First-principles data

wurtzite GaN (space group P6$_3$mc, No. 186), $\mathrm{Si_{Ga}}$-$\mathrm{H_{i}}$ pair by HSE06 hybrid DFT (remark: shallow levels aren't counted) => maximum stable charge 2 e, minimum stable charge 0 e